IrOS [Cmmm] was studied in MACE-MPA-0 (machine-learned potential), where its unit-cell volume (Z = 4) equals 171.2 Å³. Ge5C3 [I-42m] was studied in GFN1-xTB (tight binding), where its cell volume equals 242.3 Å³ and its number of atoms in the cell equals 16. Within r²SCAN, NpZrC2 [P4/nmm] is found to have a volume of the conventional unit cell of 116.3 Å³ and a number of formula units Z of 2. Mn4CrO8 [C2/m] was studied in PBE+U, where its unit-cell volume equals 315.9 Å³, its number of formula units Z equals 2 and its volume per atom equals 12.15 Å³. Within r²SCAN, CoGa [P2_1] is found to have a volume of the conventional unit cell (Z = 4) of 98.72 Å³. Within r2SCAN+D3(BJ), SnO2 [P63mc] is found to have a unit-cell volume (6 atoms) of 76.62 Å³ and a volume per atom of 12.77 Å³. VWCN [Pmm2] was studied in r²SCAN, where its cell volume V equals 38.16 Å³ and its number of formula units Z equals 1. SrMg2Si2 [I4/mmm] was studied in r²SCAN, where its volume of the unit cell equals 225.5 Å³, its number of formula units Z equals 2 and its volume per atom equals 22.55 Å³. Within r2SCAN+rVV10, BaMg2S3 [Immm] is found to have a unit cell volume (12 atoms) of 274.0 Å³. sapphire (Al2O3) was studied in r²SCAN, where its cell volume V (hexagonal axes, 30 atoms) equals 255.0 Å³. KS [P-62m] was studied in GGA-PBEsol, where its conventional cell volume equals 355.1 Å³ and its number of atoms in the cell equals 12. Within GGA-PBEsol, In2Ga4N3Sb3 [P3m1] is found to have a unit-cell volume of 248.0 Å³ and a number of formula units Z of 1. Mg2MnWO6 [R3] was studied in r²SCAN, where its unit-cell volume (hexagonal axes) equals 323.4 Å³ and its number of atoms in the cell equals 30. Within r²SCAN, CrRh2Pt3 [Fddd] is found to have a cell volume of 694.1 Å³ and a number of atoms in the cell of 48. sudburyite (PdSb) [P63/mmc] was studied in GGA-PBEsol, where its volume of the unit cell equals 80.63 Å³ and its number of formula units Z equals 2. Ac4N2Se3 [C2/m] was studied in r²SCAN, where its conventional cell volume (Z = 2) equals 534.9 Å³ and its volume per atom equals 29.72 Å³.